{"formula": "chalcostibite CuSbS2", "sg": "Pnma", "case": "interstitial Sb", "xc": "r²SCAN+rVV10 with HSE06 band edges", "remark": "further charges may be stable", "charge-state transition level (3+/1+) referenced to the VBM [eV]": 0.62, "charge-state transition level (3+/1+) under the CBM [eV]": 1.00, "charge-state transition level (1+/1-) referenced to the VBM [eV]": 0.92, "charge-state transition level (1+/1-) under the CBM [eV]": 0.69}
{"formula": "monoclinic gallium niobate (GaNbO4)", "sg": "C2/m, monoclinic", "case": "vacancy on the Ga sublattice (V_{Ga})", "xc": "HSE06 hybrid DFT", "charge-state transition level (2+/1+) referenced to the VBM [eV]": 1.08, "charge-state transition level (2+/1+) under the CBM [eV]": 4.04}
{"formula": "m-zirconia", "case": "Ca–La defect pair (Ca_{Zr}–La_{Zr})", "xc": "r2SCAN meta-GGA", "remark": "the host may rearrange around Ca_Zr–La_Zr(-1)", "charge-state transition level (1-/3-) referenced to the VBM [eV]": 0.99}
{"formula": "trigonal MgCdSe2", "sg": "P3m1, trigonal", "case": "Se-on-Cd antisite (Se_{Cd})", "xc": "r²SCAN+rVV10 with HSE06 band edges", "remark": "further charges may be stable", "charge-state transition level (2+/1+) referenced to the VBM [eV]": 0.29, "charge-state transition level (2+/1+) under the CBM [eV]": 2.07, "charge-state transition level (1+/0) referenced to the VBM [eV]": 0.71, "charge-state transition level (1+/0) under the CBM [eV]": 1.65, "charge-state transition level (0/2-) referenced to the VBM [eV]": 1.82, "charge-state transition level (0/2-) under the CBM [eV]": 0.54}
{"formula": "NiAs-type magnesium telluride", "sg": "P6_3/mmc, hexagonal", "case": "substitutional F impurity at the Te site (F_{Te})", "xc": "HSE06 hybrid DFT", "charge-state transition level (1+/0) referenced to the VBM [eV]": 1.50, "charge-state transition level (1+/0) under the CBM [eV]": 0.01}
{"formula": "orthorhombic BaMgTe2O7", "sg": "Ama2, orthorhombic", "case": "substitutional N impurity at the O site (N_{O}), Wyck. 4b, frac. coords. 0.25 0.49 0.96", "xc": "r²SCAN with HSE06 band edges", "charge-state transition level (3+/2+) referenced to the VBM [eV]": 0.98, "charge-state transition level (3+/2+) under the CBM [eV]": 2.83, "charge-state transition level (2+/1+) referenced to the VBM [eV]": 1.03, "charge-state transition level (2+/1+) under the CBM [eV]": 2.79, "charge-state transition level (1+/0) referenced to the VBM [eV]": 1.73, "charge-state transition level (1+/0) under the CBM [eV]": 2.09}
{"formula": "monoclinic rubidium dihydrogen phosphite (RbH2PO3)", "sg": "P2_1/c, monoclinic", "case": "substitutional Tb impurity at the Rb site (Tb_{Rb}), 4e site (0.05, 0.02, 0.23)", "xc": "HSE06 hybrid DFT", "remark": "further charges may be stable; 4f levels left out", "charge-state transition level (2+/0) referenced to the VBM [eV]": 5.02, "charge-state transition level (2+/0) under the CBM [eV]": 3.08}
{"formula": "triclinic C18H15CrNO3", "sg": "P-1, triclinic", "case": "vacancy on the N sublattice (V_{N})", "xc": "DD-RSH-CAM", "remark": "further charges may be stable", "charge-state transition level (0/1-) referenced to the VBM [eV]": 3.50, "charge-state transition level (0/1-) under the CBM [eV]": 2.27}